First-principles data

Compound; Space group; Method; Remark; Piezoelectric strain coefficient (d14) [pC/N]; Piezoelectric strain coefficient (d25) [pC/N]; Piezoelectric strain coefficient (d36) [pC/N]
CuBSeS; I212121; r2SCAN meta-GGA; signs depend on the cell's orientation; 0.4; 0.2; 2.3